First-principles data

r²SCAN gives tetragonal Ti8Nb2CrSb5 (titanium niobium chromium antimonide) [I422] a 3d orbital population per Ti atom (occupied states) of 3.0, a titanium 3d band centre (filled states only, Fermi level at zero) of -1.48 eV, a 4d orbital population per Nb atom (occupied states) of 4.5, a niobium 4d band centre (filled states only, Fermi level at zero) of -2.16 eV, a 3d orbital population per Cr atom (occupied states) of 5.0 and a chromium 3d band centre (filled states only, Fermi level at zero) of -1.91 eV.
r2SCAN+U predicts that orthorhombic CuNiF4 (copper nickel fluoride) [Cmmm] has a 3d orbital population per Cu atom (occupied states) of 9.1, an occupied Cu 3d band centre relative to the VBM of -3.30 eV, a 3d orbital population per Ni atom (occupied states) of 8.1, an occupied Ni 3d band centre relative to the VBM of -2.35 eV, a 2p orbital population per F atom (occupied states) of 5.7 and an occupied F 2p band centre relative to the VBM of -3.77 eV.
r²SCAN gives orthorhombic intermetallic LaNi5Al7 [Imm2] a 3p orbital population per Al atom (occupied states) of 2.3 and an aluminum 3p band centre (filled states only, Fermi level at zero) of -3.75 eV.
r²SCAN predicts that tetragonal intermetallic Ta4Nb3Cr [P4/mmm] has a 5d orbital population per Ta atom (occupied states) of 3.9, a tantalum 5d band centre (filled states only, Fermi level at zero) of -1.80 eV, a 4d orbital population per Nb atom (occupied states) of 4.3, a niobium 4d band centre (filled states only, Fermi level at zero) of -1.76 eV, a 3d orbital population per Cr atom (occupied states) of 5.2 and a chromium 3d band centre (filled states only, Fermi level at zero) of -1.55 eV.
r²SCAN predicts that La4Ni3Al16 [P4/mmm] has a 5d orbital population per La atom (occupied states) of 2.9, a lanthanum 5d band centre (filled states only, Fermi level at zero) of -2.65 eV, a 4f orbital population per La atom (occupied states) of 0.2, a lanthanum 4f band centre (filled states only, Fermi level at zero) of -1.64 eV, a 3d orbital population per Ni atom (occupied states) of 8.9 and a nickel 3d band centre (filled states only, Fermi level at zero) of -2.53 eV.
r²SCAN gives hexagonal intermetallic LaMg4Zn [P-62m] a 5d orbital population per La atom (occupied states) of 3.3, a lanthanum 5d band centre (filled states only, Fermi level at zero) of -1.27 eV, a 4f orbital population per La atom (occupied states) of 0.1, a lanthanum 4f band centre (filled states only, Fermi level at zero) of -0.86 eV, a 3d orbital population per Zn atom (occupied states) of 10 and a zinc 3d band centre (filled states only, Fermi level at zero) of -7.43 eV.
r²SCAN gives Ba7Al(BO3)6 [R-3] a 2p orbital population per O atom (occupied states) of 5.1 and an oxygen 2p band centre (filled states only, Fermi level at zero) of -2.34 eV.
r2SCAN+rVV10 predicts that monoclinic Pb4O2SCl2 [C2/m] has a 3p orbital population per S atom (occupied states) of 4.7, an occupied S 3p band centre relative to the VBM of -2.13 eV, a 3p orbital population per Cl atom (occupied states) of 5.5 and an occupied Cl 3p band centre relative to the VBM of -2.89 eV.